{"compound": "TiP/AlGaN2 (0001)", "method": "r²SCAN with HSE06 band edges", "remark": "this method failed its lab check", "n-type SBH [eV]": 0.94, "p-type SBH [eV]": 3.24}